DFT results

α-GeTe
functional: PET-OMat-S (machine-learned potential)
unit cell volume (hexagonal axes, 6 atoms): 170.1 Å³

MoO(P2O7) in No. 1
functional: r²SCAN+U
unit cell volume: 154.6 Å³
number of formula units Z: 1

Ba5Zn4Ga in No. 123
functional: r2SCAN
unit cell volume: 339.3 Å³
number of atoms in the cell: 10

La2HfSe5 in No. 62
functional: r²SCAN+rVV10
unit cell volume: 787.8 Å³
number of atoms in the cell: 32
volume per atom: 24.62 Å³

ScF3 in P63/mmc
functional: BEEF-vdW
unit cell volume: 84.01 Å³
number of formula units Z: 2

MnFeCl4 in No. 18
functional: r2SCAN
unit cell volume (Z = 2): 255.4 Å³

LaIr2Al2 in No. 139
functional: r2SCAN
unit cell volume: 190.9 Å³
number of atoms in the cell: 10
volume per atom: 19.09 Å³

Eu3Ru6Al2 in No. 229
functional: PBE+U
unit cell volume: 814.0 Å³
number of atoms in the cell: 44

RbCa2TaO5 in Immm
functional: PBEsol
unit cell volume: 259.8 Å³
number of formula units Z: 2

InAlS3 in No. 148
functional: r2SCAN
unit cell volume (hexagonal axes): 589.2 Å³
number of formula units Z: 6

MnFe2Ni in No. 139
functional: r2SCAN
remark: doubtful: it relaxed to a cell whose proportions differ from the given one's by over 8%
unit cell volume: 96.86 Å³
number of atoms in the cell: 8

InGa6N4Sb3 in Cm
functional: r2SCAN
unit cell volume (28 atoms): 512.3 Å³

BaBiSbB2O7 in No. 146
functional: r2SCAN
unit cell volume (hexagonal axes): 510.5 Å³
number of formula units Z: 3
volume per atom: 14.18 Å³

Sc2MnCuGa4 in No. 38
functional: SevenNet-l3i5 (machine-learned potential)
unit cell volume: 261.7 Å³
number of atoms in the cell: 16

Ba2PbCaSe3S in No. 1
functional: PBEsol
unit cell volume: 481.4 Å³
number of atoms in the cell: 16

Mg3ZnSe4 in Amm2
functional: LDA
unit cell volume: 416.2 Å³
number of atoms in the cell: 16
volume per atom: 26.01 Å³